DFT results

formula, space group, case, lab value, method, remark, result
Ti2ZrMoN4, "P-6m2, #187", -, -, PBEsol, -, volume 10.2 Å³ per atom
Cu3Au(110) on top of RbHoSe2(10-14), -, -, -, r²SCAN+rVV10, -, shortest distance across 2.41 Å; interface dipole 1.52 eV
La2ScNiPt2C4, "Pmm2, #25", -, -, r2SCAN, -, volume 16.3 Å³ per atom
Ba3Se4I2, "C2/c, #15", -, -, r²SCAN+rVV10, -, volume 35.9 Å³ per atom
CuZn2WO6, "P21/c, #14", -, -, r2SCAN, -, energy above hull 101 meV/atom; cohesive energy 4.85 eV/atom; density 7.42 g/cm³; formation energy with spin-orbit coupling -1.660 eV/atom
Zn3BeO4, "I-42m, #121", evaluated at temperature T = 600 K, -, r2SCAN, -, lattice thermal conductivity 9.6 W/(m K); isotopically pure lattice thermal conductivity 9.9 W/(m K); lattice thermal conductivity in 100 nm grains 6.0 W/(m K); lattice thermal diffusivity 2.6 mm²/s; isochoric heat capacity 3.68 MJ/(m³ K); heat capacity weighted anharmonic linewidth percent of frequency 2.3
Pb2MgWO6, "Fm-3m, #225", hole transport, -, r²SCAN + spin-orbit coupling, -, Seebeck coefficient at 600 K (doping 1e+18 per cm³) 629 μV/K; Seebeck coefficient at 600 K (doping 1e+19 per cm³) 432 μV/K; Seebeck coefficient at 600 K (doping 1e+20 per cm³) 247 μV/K; Seebeck coefficient at 600 K (doping 1e+21 per cm³) 138 μV/K
CoNi3S4, "P-43m, #215", -, -, r2SCAN, -, density 4.588 g/cm³; mean distance to the nearest neighbour 2.187 Å; lattice constant a 5.085 Å; mean distance from the Co site to its 4 nearest neighbours 2.182 Å
Pd(NO3)2, P21/c, -, -, r²SCAN + spin-orbit coupling, -, "undoped Seebeck coefficient (best conducting, 900 K) 630 μV/K; undoped Seebeck coefficient (second, 900 K) 628 μV/K; undoped Seebeck coefficient (third, 900 K) 861 μV/K"
HgCdS2, P3m1, -, -, HSE06 + spin-orbit coupling, -, undoped Seebeck coefficient with scattering by density of states (900 K) -630 μV/K
K5AuBr4, "C2/m, #12", -, -, PET-OMAD-S (machine-learned potential), -, bulk modulus 15 GPa
P21/c LaTaO4(001) on P-3m1 BaMg2Sb2(10-11), -, -, -, r²SCAN+rVV10, -, work of separation 0.90 J/m²; shortest distance across 1.94 Å; interface dipole -1.15 eV
Pd2PtCu2Au2, "C2/m, #12", -, -, r2SCAN, -, mean Bader charge (Pd) -0.02 e; mean Bader charge (Pt) -0.32 e; mean Bader charge (Cu) 0.38 e; mean Bader charge (Au) -0.20 e
Sc3I7Cl, "Cm, #8", -, -, r2SCAN, -, mean field temperature 120 K; Curie Weiss temperature 120 K; magnon bandwidth 124 meV
Cs3Sn2Br5Cl2, "I4/mmm, #139", -, -, HSE06, -, calculated band gap 1.30 eV
Tb3FeAlS7, "P63, #173", -, -, r2SCAN, -, rms displacement along one axis at 0 K (Tb) 0.036 Å; rms displacement along one axis at 0 K (Fe) 0.051 Å; rms displacement along one axis at 0 K (Al) 0.050 Å; rms displacement along one axis at 0 K (S) 0.051 Å
Pd3Pb2Sb, P63/mmc, -, -, r²SCAN+rVV10, -, shear modulus 25 GPa; Young's modulus 71 GPa
MgGa2N2, R-3m, -, -, "AMSET without the carriers' screening of phonons (r²SCAN's bands fitted to HSE06's, with spin-orbit coupling)", -, share of polar phonons in the pure crystal's scattering of holes at 300 K 63 %; ratio of the best axis's peak power factor with holes at 300 K by AMSET to the worst axis's at that doping 21.8; peak power factor with holes at 300 K by AMSET along the best axis 46.2 μW/(cm K²); conductivity with 10¹⁹ holes per cm³ at 300 K by AMSET 93 S/cm; mobility with 10¹⁹ holes per cm³ at 300 K by AMSET 58 cm²/(V s)
AgHgNpCl6, "P312, #149", -, -, r²SCAN+rVV10, -, energy above hull 84 meV/atom; cohesive energy 3.33 eV/atom; density 5.31 g/cm³; formation energy with spin-orbit coupling -1.405 eV/atom
Ba3Hf2O7, I4/mmm, "Cl on O's site, site 4e at 0 0 0.31", -, HSE06, -, transition level above valence band (+1/0) 5.19 eV; transition level below conduction band (+1/0) 0.00 eV
hcp La, P63/mmc, no spin, "La (hexagonal, P63/mmc): cohesive energy = 4.47 eV per atom; La (phase not stated): density = 6.15 g/cm³ (293 K, one allotrope, not named)", r²SCAN+rVV10, -, density 6.26 g/cm³; cohesive energy 4.20 eV/atom; states at Fermi level 1.744 per eV per atom
Ca2EuRuO6, Pc, -, -, r2SCAN, -, hole mass (at 17° from the normal to the ab plane) 5.6 m_e; hole mass (at 17° from a) 6.1 m_e; hole mass (along b) 26 m_e
EuSbO2Cl, "Cmcm, #63", -, -, r2SCAN, -, formation energy -2.27 eV per atom
Gd2Cu2In, "P4/mbm, #127", -, -, r2SCAN, doubtful, spin polarisation near the Fermi level 14.00 %